DFT results

formula & symmetry & case & functional & result \\
\hline
ZnCaSr$_{4}$ & P4/mmm & - & PET-MAD-S 1.6 (machine-learned potential) & C44 12.75 GPa; Poisson's ratio (Voigt–Reuss–Hill average) 0.188; longitudinal acoustic velocity (polycrystalline average) 3.190 km s⁻¹; polycrystalline shear wave velocity 1.977 km s⁻¹; Debye temperature from elastic wave velocities 183.3 K \\
chalcostibite copper antimony disulphide & - & point defect Cu$_{i}$ & r2SCAN+rVV10 with HSE06 band edges & zero-phonon line for hole capture in charge state -1 0.95 eV; reorganisation energy λ for hole capture by a centre of charge -1 0.31 eV; avg. phonon energy (h⁺ capture at q = -1) 13 meV; lower bound to the Huang-Rhys S factor for hole capture at a centre in charge state -1 22.8; classical nonradiative hole-trapping barrier (defect charge -1 before capture) 0.34 eV; PL peak position for radiative hole capture by the -1 charge state 0.64 eV \\
GaNi$_{4}$Y$_{2}$Si$_{3}$ & P$\bar{4}$m2 & - & DFT-r2SCAN & atomic volume 15.0 Å^3/atom \\
CsCdBr3 & P63/mmc & - & r2SCAN+rVV10 & K/G 3.36; longitudinal speed of sound 2.28 km s⁻¹; shear sound velocity 1.05 km s⁻¹; mean sound speed 1.19 km s⁻¹; T$_{D}$ 110 K; glass limit of κ$_{lat}$ 0.23 W/(m·K) \\